DFT results

HfTi₂AgN (P4/mmm) was studied in r²SCAN, where its spectral reflectance R(λ) at 450 nm equals 55 %, its spectral reflectance R(λ) at 550 nm equals 49 %, its spectral reflectance R(λ) at 633 nm equals 51 % and its spectral reflectance R(λ) at 650 nm equals 52 %.
Li3TeI (P21/m) was studied in r²SCAN+rVV10, where its average volume per atom equals 27 A^3/atom.
Ba vacancy in Ba2NdSbO6 (R-3) was studied in r²SCAN with HSE06 band edges, where its unpaired electron count at charge +1 equals 1, its unpaired electron count at charge 0 equals 0.00, its unpaired electron count at charge -1 equals 1 and its unpaired electron count at charge -2 equals 0.00.
Within r²SCAN, La₅Pb₄ (Pnma) is found to have a N(EF) of 0.37 per eV per atom.
A random alloy of NiW0.875Mo0.125O4 (P2/c) was studied in HSE, where its calculated band gap equals 3.7 eV.
amorphous Ge₁₀Sb₂₄Se₆₆ was studied in r²SCAN with HSE06's shift (remark: a learned potential made the glass), where its n at 1550 nm equals 2.977.
CaAcPuO₆ (P-31c) was studied in r²SCAN, where its calculated band gap equals 2.1 eV.
SrGa2Al (Pnma) was studied in r²SCAN, where its N(E) within ~0.4 eV of EF equals 0.265 states/eV per atom.
Ni₅Au (P4/mmm) was studied in MACE-MPA-0 (machine-learned potential), where its enthalpy of formation equals 0.1 eV/atom.
Eu₅Rh₂ (C2/c) was studied in r²SCAN, where its (ρλ)_max (worst transport axis) equals 55.9 ×10⁻¹⁶ Ω m² and its degree of transport spin polarisation equals -44 %.
In on Y's site in Y2ScInS6 (R3) (site 3a at 0 0 0.5) was studied in HSE, where its (0/2+) charge transition level above the VBM equals 0.50 eV and its (0/2+) charge transition level below the CBM equals 2.15 eV.
SrPdGe₃ (I4mm) (at 5 GPa) was studied in GGA-PBEsol (remark: doubtful), where its N(E) within ~0.2 eV of EF equals 0.339 states/eV per atom.